First-principles data

reidite (ZrSiO4) (space group I41/a) by r2SCAN meta-GGA -> volume of the conventional unit cell 236.5 Å³, number of formula units Z 4
NaLiO (space group P63/mmc) by SCAN -> volume of the conventional unit cell (Z = 2) 61.18 Å³